DFT results

According to r2SCAN with HSE06 band edges, the N self-interstitial in InGa3N4 [Cm] has a (+1/+2) CTL below the CBM of 1.87 eV, a (0/+1) CTL above the VBM of 1.75 eV and a (0/+1) CTL below the CBM of 0.44 eV.
According to DD-RSH-CAM, an O vacancy defect in alpha-V2O5 [Pmmn] (Wyckoff position 4e at (0.25, 0.1, 0.49)) (remark: further charges may be stable) has a (+1/+2) CTL below the CBM of 3.17 eV.
At the r2SCAN with HSE06 band edges level, Er incorporated on the Ta sublattice in B-Ta2O5 (remark: further charges may be stable; 4f levels left out) shows a (-2/-1) CTL below the CBM of 3.51 eV.
According to r2SCAN with HSE06 band edges, N incorporated on the O sublattice in Sr2Hf3O8 [C2/m] (site multiplicity 4, Wyckoff letter i, coordinates 0.1, 0, 0.41) (remark: further charges may be stable) has a (+2/+3) CTL below the CBM of 5.55 eV.
According to r2SCAN with HSE06 band edges, Ce incorporated on the Na sublattice in Na3SbO3 [I-43m] has a (+2/+3) CTL below the CBM of 3.80 eV, a (+1/+2) CTL above the VBM of 2.08 eV, a (+1/+2) CTL below the CBM of 2.01 eV, a (0/+1) CTL above the VBM of 2.35 eV and a (0/+1) CTL below the CBM of 1.74 eV.